DFT (r2SCAN) predicts that the (041) surface plane of Sr$_7$In$_3$O$_2$ (Cmmm) has a work function of 2.50 eV.